First-principles data

r²SCAN run on A-type La2O3, silicon replacing lanthanum next to silicon replacing lanthanum (remark: the host may rearrange around Si_La–Si_La(-2)) finished: binding energy for Si_{La}′ + Si_{La}′ → (Si_{La}–Si_{La})′′ (> 0 is attractive) = 0.76 eV
r²SCAN+U run on K3Pu(PO4)2 (P21/m, #11) finished: Pu magnetic moment = 4.46 μB